compound  symmetry  functional  result
CdZnSe2  R3m  r2SCAN+D3(BJ)  unit-cell volume (hexagonal axes) 301.8 Å³; number of formula units Z 3
Fe4PtNi3  R3m  PET-OMat-S (machine-learned potential)  unit cell volume (hexagonal axes) 283.2 Å³; number of formula units Z 3
Sr3AsClBr2  P4/mmm  HSE06 hybrid DFT  cell volume V 239.6 Å³; number of formula units Z 1
GeO2  I4/m  DFT (PBEsol)  unit cell volume (Z = 8) 276.0 Å³
ZrNiCu2  Pmmn  r2SCAN meta-GGA  unit cell volume (Z = 2) 109.6 Å³
K2FeSn2O6  C2221  PBE+U  volume of the unit cell (44 atoms) 866.4 Å³
manganese monochloride  P63/mmc  r2SCAN+U  cell volume V 201.0 Å³; number of atoms in the cell 8
Sr3PdAl3Ge2  P-62m  DFT (PBEsol)  unit cell volume 201.2 Å³; number of formula units Z 1
Ca2Ni3Al9  C2/c  r2SCAN meta-GGA  volume of the unit cell (56 atoms) 885.9 Å³
V3CoAl2B  Fd-3m  DFT (PBE)  volume of the unit cell 1378 Å³; number of atoms in the cell 112
LiPtBi  F-43m  r2SCAN meta-GGA  volume of the conventional unit cell (Z = 4) 253.8 Å³; volume per atom 21.15 Å³
Cs4Zr9N12  P-3m1  r2SCAN+rVV10  unit cell volume (Z = 3) 1873 Å³; volume per atom 24.97 Å³
Y2CuAu  Fm-3m  PET-OMAD-S (machine-learned potential)  unit cell volume 340.8 Å³; number of formula units Z 4; volume per atom 21.30 Å³
VSnS2Se2  P3m1  DFT-LDA  unit cell volume 123.3 Å³; number of atoms in the cell 6
BaPdO3  Pm-3m  LAK  cell volume 69.48 Å³; number of formula units Z 1
KAg2AsO4  I-42m  DFT (PBE)  volume of the unit cell 258.7 Å³; number of formula units Z 2
La4SbSeS2  P2/m  r2SCAN+rVV10  conventional cell volume (8 atoms) 226.2 Å³
LuCuCd2Se4  R3m  r2SCAN+rVV10  unit cell volume (hexagonal axes) 603.6 Å³; number of formula units Z 3
Fe2Pt3  I4/mmm  MACE-MPA-0 (machine-learned potential)  cell volume (10 atoms) 143.8 Å³
cadmium antimonide  Pbca  PET-MAD (a learned potential that was trained on r2SCAN), at its own relaxed structure and not DFT's  volume of the conventional unit cell (Z = 8) 468.8 Å³
MnFe3N4  Pmc21  r2SCAN meta-GGA  conventional cell volume (16 atoms) 176.3 Å³
Sn5Si9  R3m  PET-OMAD-S (machine-learned potential)  unit-cell volume (hexagonal axes) 1042 Å³; number of atoms in the cell 42; volume per atom 24.80 Å³
Fr2RaP2O6  R-3m  r2SCAN meta-GGA  unit cell volume (hexagonal axes, Z = 3) 670.9 Å³; volume per atom 20.33 Å³
Pt3C  P6322  DFT (PBEsol)  volume of the conventional unit cell 105.9 Å³; number of formula units Z 2